1. amorphous Si0.261C0.739:H (31 at.% H, 1.798 g/cm3): r²SCAN+rVV10 (remark: a learned potential made the glass) harmonic heat capacity (100 K) 0.236 J/(g K), harmonic heat capacity (150 K) 0.411 J/(g K), harmonic heat capacity (200 K) 0.583 J/(g K), harmonic heat capacity (250 K) 0.746 J/(g K), harmonic heat capacity (300 K) 0.896 J/(g K), harmonic heat capacity (400 K) 1.15 J/(g K)